Simulation summary

Formula & Space group & Method & Result & expt. \\
\hline
CsKNa2Li12Si4O16 & I4/m, No. 87 & r2SCAN meta-GGA & ΔE_hull 0.0 meV per atom; cohesive energy Ec 4.92 eV per atom; mass density 2.89 g/cm^3 & - \\
Cs2KPb2Cl7 & I4/mmm & r²SCAN+rVV10 & ΔE_hull 73 meV per atom; cohesive energy Ec 3.33 eV per atom; mass density 3.68 g/cm^3; formation energy per atom including spin-orbit coupling -1.790 eV per atom & - \\
Nb4Ir5Sb5 & I-4, No. 82 & r2SCAN meta-GGA & ΔE_hull 0.0 meV per atom; cohesive energy Ec 5.91 eV per atom; mass density 10.93 g/cm^3; formation energy per atom including spin-orbit coupling -0.605 eV per atom & - \\
AlCrO3 & R-3, No. 148 & r²SCAN+U & ΔE_hull 12 meV per atom; mass density 4.62 g/cm^3 & - \\
Cs4PtAs2 & R-3m, No. 166 & r²SCAN+rVV10 & ΔE_hull 4 meV per atom; cohesive energy Ec 2.73 eV per atom; mass density 4.79 g/cm^3; formation energy per atom including spin-orbit coupling -0.529 eV per atom & - \\
MgIn2N2 & R-3m & r2SCAN meta-GGA & ΔE_hull 12 meV per atom; cohesive energy Ec 3.57 eV per atom; mass density 6.43 g/cm^3 & - \\
C9H8AgN5O3S2 & P21, No. 4 & r²SCAN+rVV10 & ΔE_hull 398 meV per atom; cohesive energy Ec 4.67 eV per atom; mass density 2.25 g/cm^3 & - \\
lithium barium orthosilicate (Li2BaSiO4) & P63cm, No. 185 & r2SCAN meta-GGA & ΔE_hull 0.0 meV per atom; cohesive energy Ec 5.52 eV per atom; mass density 4.03 g/cm^3 & - \\
K2CaP2O7 & P21/c, No. 14 & r2SCAN meta-GGA & ΔE_hull 0.0 meV per atom; cohesive energy Ec 5.28 eV per atom; mass density 2.77 g/cm^3 & - \\
AlN & R3m & r2SCAN meta-GGA & ΔE_hull 16 meV per atom; cohesive energy Ec 5.81 eV per atom; mass density 3.26 g/cm^3 & AlN (P63mc): cohesive energy = 5.76 eV per atom (heats of formation), density = 3.3 g/cm³ (ceramic, 99% purity) \\
potassium hexabromoosmate(IV) (K2OsBr6) & C2/m, No. 12 & r²SCAN+rVV10 & ΔE_hull 0.0 meV per atom; cohesive energy Ec 3.20 eV per atom; mass density 4.66 g/cm^3; formation energy per atom including spin-orbit coupling -1.055 eV per atom & - \\
RbTlO2 & R-3m & r2SCAN meta-GGA & ΔE_hull 0.0 meV per atom; cohesive energy Ec 3.25 eV per atom; mass density 7.94 g/cm^3; formation energy per atom including spin-orbit coupling -1.096 eV per atom & - \\